Q: What does DFT (r2SCAN) give for Sn-119 Mossbauer data on orthorhombic Ti2Mn2Sn (Cmmm, no. 65)?
A: The isomer shift against CaSnO3 or SnO2 (Sn) is 1.81 mm/s, the quadrupole splitting (Sn) is -1.61 mm/s, the field gradient Vzz (Sn) is 17.1 ×10²¹ V/m² and the field gradient's asymmetry (Sn) is 0.93.

Task: estimate the DFT (r2SCAN) result for Sn-119 Mossbauer data on cubic SrCaZnSn (F-43m, no. 216).
Answer: isomer shift against CaSnO3 or SnO2 (Sn) 1.99 mm/s and quadrupole splitting (Sn) 0.00 mm/s

Q: What does DFT (r2SCAN) give for the 119Sn Mössbauer spectrum of Rh6Ga5Sn (Cmmm)?
A: The isomer shift against CaSnO3 or SnO2 (Sn) is 1.30 mm/s, the quadrupole splitting (Sn) is 0.57 mm/s, the field gradient Vzz (Sn) is -6.89 ×10²¹ V/m² and the field gradient's asymmetry (Sn) is 0.02.

Task: estimate the DFT (r2SCAN) result for Sn-119 Mossbauer data on tetragonal Mg30SnVO32 (P4/mmm, no. 123).
Answer: isomer shift against CaSnO3 or SnO2 (Sn) 4.26 mm/s, quadrupole splitting (Sn) -0.02 mm/s, field gradient Vzz (Sn) 0.21 ×10²¹ V/m² and field gradient's asymmetry (Sn) 0.00

Q: What does DFT (r2SCAN) give for Sn-119 Mossbauer data on tetragonal BaSn (I4_1/amd, no. 141)?
A: The isomer shift against CaSnO3 or SnO2 (Sn) is 2.09 mm/s, the quadrupole splitting (Sn) is 1.99 mm/s, the field gradient Vzz (Sn) is -21.8 ×10²¹ V/m² and the field gradient's asymmetry (Sn) is 0.80.

Q: What does DFT (r2SCAN) give for Sn-119 Mossbauer data on orthorhombic Ta6Mo5Sn (Immm, no. 71)?
A: The isomer shift against CaSnO3 or SnO2 (Sn) is 1.36 mm/s, the quadrupole splitting (Sn) is -0.26 mm/s, the field gradient Vzz (Sn) is 2.99 ×10²¹ V/m² and the field gradient's asymmetry (Sn) is 0.64.

Task: estimate the DFT (r2SCAN) result for Sn-119 Mossbauer data on orthorhombic NdPtSn (Pnma, no. 62).
Answer: isomer shift against CaSnO3 or SnO2 (Sn) 1.67 mm/s, quadrupole splitting (Sn) -0.71 mm/s, field gradient Vzz (Sn) 8.59 ×10²¹ V/m² and field gradient's asymmetry (Sn) 0.12

Task: estimate the r2SCAN+rVV10 result for Sn-119 Mossbauer data on monoclinic RbAgSnTe3 (P2_1/m, no. 11).
Answer: isomer shift against CaSnO3 or SnO2 (Sn) 1.97 mm/s, quadrupole splitting (Sn) 0.47 mm/s, field gradient Vzz (Sn) -5.62 ×10²¹ V/m² and field gradient's asymmetry (Sn) 0.02

Task: estimate the DFT (r2SCAN) result for Sn-119 Mossbauer data on orthorhombic CaLa3Sn2 (Ibam, no. 72).
Answer: isomer shift against CaSnO3 or SnO2 (Sn) 1.84 mm/s, quadrupole splitting (Sn) -0.31 mm/s, field gradient Vzz (Sn) 3.70 ×10²¹ V/m² and field gradient's asymmetry (Sn) 0.15

Task: estimate the DFT (r2SCAN) result for Sn-119 Mossbauer data on orthorhombic NdPdSn (Pnma, no. 62).
Answer: isomer shift against CaSnO3 or SnO2 (Sn) 1.74 mm/s, quadrupole splitting (Sn) -0.82 mm/s, field gradient Vzz (Sn) 9.95 ×10²¹ V/m² and field gradient's asymmetry (Sn) 0.06

Task: estimate the DFT (r2SCAN) result for the 119Sn Mössbauer spectrum of Zr8VSn2 (Immm).
Answer: isomer shift against CaSnO3 or SnO2 (Sn) 1.54 mm/s, quadrupole splitting (Sn) -0.42 mm/s, field gradient Vzz (Sn) 4.77 ×10²¹ V/m² and field gradient's asymmetry (Sn) 0.59

Task: estimate the r2SCAN+rVV10 result for Sn-119 Mossbauer data on rhombohedral Tl2MnSnCl6 (R-3, no. 148).
Answer: isomer shift against CaSnO3 or SnO2 (Sn) 4.34 mm/s, quadrupole splitting (Sn) -0.22 mm/s, field gradient Vzz (Sn) 2.61 ×10²¹ V/m² and field gradient's asymmetry (Sn) 0.08

Task: estimate the r2SCAN+rVV10 result for Sn-119 Mossbauer data on orthorhombic PtSnS3 (Pnma, no. 62).
Answer: isomer shift against CaSnO3 or SnO2 (Sn) 3.32 mm/s, quadrupole splitting (Sn) 1.56 mm/s, field gradient Vzz (Sn) -17.4 ×10²¹ V/m² and field gradient's asymmetry (Sn) 0.71

Task: estimate the r2SCAN+rVV10 result for the 119Sn Mössbauer spectrum of Cs3Sn2Cl7 (I4/mmm).
Answer: isomer shift against CaSnO3 or SnO2 (Sn) 4.23 mm/s, quadrupole splitting (Sn) 0.05 mm/s, field gradient Vzz (Sn) -0.63 ×10²¹ V/m² and field gradient's asymmetry (Sn) 0.00

Task: estimate the DFT (r2SCAN) result for the 119Sn Mössbauer spectrum of SrMgSn (P63mc).
Answer: isomer shift against CaSnO3 or SnO2 (Sn) 1.80 mm/s, quadrupole splitting (Sn) -0.27 mm/s, field gradient Vzz (Sn) 3.26 ×10²¹ V/m² and field gradient's asymmetry (Sn) 0.00

Q: What does DFT (r2SCAN) give for Sn-119 Mossbauer data on monoclinic Ba2Pd6SnSi (C2/m, no. 12)?
A: The isomer shift against CaSnO3 or SnO2 (Sn) is 1.67 mm/s, the quadrupole splitting (Sn) is 1.51 mm/s, the field gradient Vzz (Sn) is -18.2 ×10²¹ V/m² and the field gradient's asymmetry (Sn) is 0.15.

Q: What does DFT (r2SCAN) give for Sn-119 Mossbauer data on hexagonal Ti4SnP2S (P-6m2, no. 187)?
A: The isomer shift against CaSnO3 or SnO2 (Sn) is 2.05 mm/s, the quadrupole splitting (Sn) is 1.91 mm/s, the field gradient Vzz (Sn) is -23.0 ×10²¹ V/m² and the field gradient's asymmetry (Sn) is 0.00.

Task: estimate the DFT (r2SCAN) result for the 119Sn Mössbauer spectrum of CaSn2F6 (C2/c).
Answer: isomer shift against CaSnO3 or SnO2 (Sn) 3.30 mm/s, quadrupole splitting (Sn) 1.60 mm/s, field gradient Vzz (Sn) -19.0 ×10²¹ V/m² and field gradient's asymmetry (Sn) 0.27

Q: What does r2SCAN+rVV10 give for Sn-119 Mossbauer data on orthorhombic LiTl2SnI5 (Cmc2_1, no. 36)?
A: The isomer shift against CaSnO3 or SnO2 (Sn) is 4.03 mm/s, the quadrupole splitting (Sn) is 0.24 mm/s, the field gradient Vzz (Sn) is -2.85 ×10²¹ V/m² and the field gradient's asymmetry (Sn) is 0.45.